DFT results

Sn3Ge2Se10 in C2/m, sheet, 2 layers | r2SCAN+D3(BJ) | calculated smallest direct gap 0.505 eV
MgZnSe<sub>2</sub>(2 0 1) slab in P-4m2, tetragonal | r²SCAN | surface energy 0.54 J/m2
CaZrSeO<sub>6</sub> in P312, trigonal, +1.6% biaxial strain in the (11-20) plane | M06 | calculated smallest direct gap 4.829 eV
In2BiSbS2 in Cm | HSE06+D3(BJ) | calculated band gap 1.19 eV
SrI<sub>2</sub> in R-3m, rhombohedral | r2SCAN+D3(BJ) | elastic constant C33 14.16 GPa | elastic constant C44 4.54 GPa | Poisson's ratio (Hill average) 0.283
Th<sub>2</sub>CN in R-3m, rhombohedral | r²SCAN | mean surface energy of the equilibrium shape 1.01 J/m² | flatness of the equilibrium shape 1.03 | elongation of the equilibrium shape 1 | sphericity of the equilibrium shape 0.83 | formation energy of a 5 nm particle -0.934 eV per atom
CaSc2Pd3 in P4/mmm, on the lattice of CaSc2Ni3 | SevenNet-l3i5 (machine-learned potential) | lowest optical phonon at the zone centre (negative if imaginary) 62.57 cm⁻¹
Tl<sub>2</sub>TiW<sub>3</sub>O<sub>12</sub> in R-3m, rhombohedral | r²SCAN | electron effective mass 1.30 m_e
CsAuSe<sub>2</sub> in Cmcm, orthorhombic | r2SCAN+rVV10 shifted to the HSE06 gap | calculated onset above band gap 0.56 eV | onset of direct absorption at 10 per μm 2.79 eV | direct absorption at 589 nm 0.50 per μm | efficiency of an ideal solar cell 0.5 μm thick by direct absorption 14.6 %
Cu2Ga2Te3Se in C2, at 300 K | r2SCAN+rVV10 | cubic forces at classical thermal displacements percent of harmonic 21 | four phonon percent of heat carrying phonons scattering 14 | tunnelling percent of conductivity 1
Sr<sub>2</sub>Pt<sub>2</sub>Zn in Immm, orthorhombic | r²SCAN | states at the Fermi level per eV per atom of its element (Sr 4d) 0.44 | states at the Fermi level per eV per atom of its element (Pt 5d) 0.16 | states at the Fermi level per eV per atom of its element (Zn 3d) 0.009
NbSe<sub>2</sub> in Cm, monoclinic, selenium-site antimony (site 2 of 2), 1 in 24 | HSE06+D3(BJ) | substitution energy 1.34 eV
K2Ti3Sb2Te2 in P-3m1, orbitals: K Sb Te Ti | r2SCAN+rVV10 | depth of a free layer's highest filled level below the vacuum's 2.80 eV | step in the vacuum level across a free layer 0.00 eV | calculated excess of a free layer's band gap over the crystal's 0.00 eV | net moment of a free layer 5.2 μB per nm² | exfoliation energy 33.2 meV/Å²
Sr2La2Cr3MoO12 in C2/m | r2SCAN+U shifted to the HSE06 gap | refractive index at long wavelengths 2.33 | electronic permittivity 5.41 | refractive index at 589 nm 2.50 | birefringence at long wavelengths 0.083 | birefringence at 589 nm 0.174 | onset of direct absorption at 1 per μm 2.29 eV
Mg<sub>4</sub>Zn<sub>3</sub>O<sub>7</sub> in I4/mmm, tetragonal | r2SCAN+D3(BJ) (remark: doubtful: it includes the strain energy of another functional's geometry) | formation energy -2.46 eV/atom
brownmillerite-type Ca<sub>2</sub>Al<sub>2</sub>O<sub>5</sub>, calcium-site lithium | r2SCAN with HSE06 band edges (remark: further charges may be stable) | emission width at 300 K (electron capture at charge 0) 0.71 eV